DFT results

* Ca2TiO4 (No. 62), point defect H_i, in the growth environment that most promotes this defect: r2SCAN with HSE06 band edges formation energy with the Fermi level at midgap 0.99 eV
* ordered AgBSe0.5S1.5 (No. 5), point defect S_Se, in the growth environment that most promotes this defect: r2SCAN with HSE06 band edges (remark: further charges may be stable; Its formation energy is below zero at every Fermi level, so either the crystal takes up this defect in bulk, or a competing phase that would limit it isn't listed) formation energy with the Fermi level at midgap -0.22 eV
* InAlN2 (Pmc21), interstitial H, in the growth that favours it most: r2SCAN with HSE06 band edges formation energy with the Fermi level at midgap 0.88 eV
* pyrite PtP2, point defect C_P, in the growth environment that most promotes this defect: r2SCAN with HSE06 band edges (remark: further charges may be stable) formation energy with the Fermi level at midgap 2.41 eV